Calculated properties

r²SCAN gives F₁₀SrZr₂ (#15) an electron density-of-states effective mass of 6.1 m₀, an effective density of states in the conduction band at 300 K of 3.8e+20 cm^-3, a splitting between the lowest and second-lowest conduction bands of 0.01 eV, an effective mass of holes of 16 m₀, a valence-band density-of-states effective mass of 12 m₀ and a NV (300 K) of 1.1e+21 cm^-3. r²SCAN gives AuIn₃Pt₁₂ (#123) an atomic volume of 16.1 Å^3/atom. r²SCAN+rVV10 gives PaS₄Tl₅ (#12) an atomic volume of 28.4 Å^3/atom. r²SCAN+U+rVV10 gives Br₈Cu₂MoRb (#2) a Rb-site Vzz of 2.76 ×10²¹ V/m², an EFG asymmetry (Rb) of 0.89, an absolute value of the nuclear quadrupole coupling constant of rubidium of 8.91 MHz, a highest pure quadrupole resonance frequency of rubidium of 5.00 MHz, a Cu-site Vzz of -12.6 ×10²¹ V/m² and an EFG asymmetry (Cu) of 0.11. r²SCAN predicts that GaMoTaTi (#99) has a ħω_p of 3.05 eV, a √⟨v_F²⟩ of 4.02 ×10⁵ m/s, a ρλ of 22.5 ×10⁻¹⁶ Ω m², a min. plasma freq. of 2.96 eV, an ωp,max of 3.23 eV and a product of bulk resistivity and mean free path (ρ0λ) along the optimal axis of 19.8 ×10⁻¹⁶ Ω m². r²SCAN gives double perovskite Ca₂MgO₆W an incompressibility of 150 GPa. r²SCAN predicts that B₄Mn₂Nb (#71) has an absolute value of the nuclear quadrupole coupling constant of manganese of 22.1 MHz and a highest pure quadrupole resonance frequency of manganese of 6.38 MHz. PET-OMat-S (machine-learned potential) gives Al₂Ni₄ScZr (#187) an atomic volume of 14.6 Å^3/atom.